Calculated properties

At the PBEsol level, NaLiHfF6 (P312) shows a unit-cell volume of 112.0 Å³ and a number of atoms in the cell of 9.
According to PBEsol, Li3V3S5Se (Cm) has a conventional cell volume of 354.7 Å³ and a number of atoms in the cell of 24.
According to r2SCAN, Cu2SiS3 (Imm2) has a volume of the conventional unit cell of 209.3 Å³, a number of atoms in the cell of 12 and a volume per atom of 17.44 Å³.
According to r2SCAN, Gd2Rh3Si5 (Ibam) has a unit-cell volume (Z = 4) of 658.8 Å³.